Calculated properties

* MnSbO4 in Cmmm, temperature: 300 K: r2SCAN+U median group velocity of heat-carrying phonons along the direction of lowest thermal conductivity 2.2 km/s, median lifetime of heat-carrying phonons along the direction of lowest thermal conductivity 17 ps
* ZrPtGe in Pnma: r2SCAN ρ 11.60 g cm⁻³, energy above the convex hull of competing phases 58 meV/atom, atomization energy per atom 6.15 eV per atom, electronic DOS g(E_F) 0.07 per eV per atom